Q: What does r2SCAN+rVV10 give for GeOF2 (P21, monoclinic)?
A: The energy above hull (E_hull) is 57 meV/atom, the cohesive energy (E_coh) is 4.44 eV per atom and the calculated density is 3.93 g cm⁻³.

Q: What does DFT-r2SCAN give for chalcopyrite magnesium germanium diphosphide ([001] axis strained uniaxially by +2.4%)?
A: The average volume per atom is 22.2 Å³/atom.

Task: estimate the DFT-r2SCAN result for Na2Ta2(P2O7)3 (P63/m, hexagonal).
Answer: ε_∞ 2.68, ε_ion 4.48, n 1.64, birefringence 0.035, reflectance in the transparent region below the gap 0.059 and high-frequency polarizability α_∞ 38.9 Å³ per formula unit

Task: estimate the r2SCAN+rVV10 result for lithium silver neptunium chloride (Li2AgNpCl8) (P-1, triclinic).
Answer: Ag local moment -0.37 Bohr magnetons and Np local moment 2.80 Bohr magnetons

Q: What does DFT-HSE06 give for a Dy substitutional on In in ordered In0.125Al0.875N (Cm)?
A: The photoluminescence linewidth at room temperature for recombination of a conduction-band electron with the defect in charge state +1 is 0.58 eV.

Task: estimate the DFT-HSE06 result for K4Os2OCl10 (I4/mmm, tetragonal).
Answer: calculated energy band gap 1.72 eV

Task: estimate the r2SCAN with HSE06 band edges result for the point defect V_Pt in intermetallic TaPtGa (F-43m, cubic) (Δμ at the growth limit of lowest defect ΔH_f) (remark: further charges may be stable).
Answer: defect formation energy at mid-gap 3.40 eV

Task: estimate the r2SCAN+rVV10 result for Ra3PI2 (C2/m).
Answer: mean Ra Bader volume 35.8 Å³, mean P Bader volume 46.1 Å³ and mean I Bader volume 54.3 Å³

Q: What does DFT-r2SCAN give for the (100) surface of Ag2GeS3 (Cmc21) (ending in AgS over GeS, from the bulk band edges)?
A: The VBM depth below vacuum is 5.75 eV.

Task: estimate the DFT-r2SCAN result for Ca2ZnRuO6 (C2/m).
Answer: shortest Ru–O bond length 1.91 angstrom, shortest Zn–O bond length 2.04 angstrom and shortest Ca–O bond length 2.30 angstrom

Q: What does r2SCAN+rVV10 give for C2H8Cl2N4O2Zn (P-1, triclinic)?
A: The electron effective mass along an axis tilted 15 degrees from [1−1−1] is 0.60 m₀, the electron effective mass along a direction 24° from [100] is 0.66 m₀ and the electron effective mass m_e* (26° off the b-axis) is 0.80 m₀.

Task: estimate the r2SCAN with HSE06 band edges result for the point defect Dy_Zn in MgZn2(AsO4)2 (P21/c, monoclinic) (Δμ at the growth limit of lowest defect ΔH_f).
Answer: defect formation energy ΔH_D,q (q = +1, E_F = E_V) -1.29 eV and defect formation energy ΔH_D,q (q = -1, E_F = E_V) 7.45 eV